DFT results

LiBaVF6 [C2] by r2SCAN+U -> cell volume V 266.9 Å³, number of atoms in the cell 18
Cs₂CdF₄ [I4/mmm] by HSEsol -> volume of the conventional unit cell (14 atoms) 287.5 Å³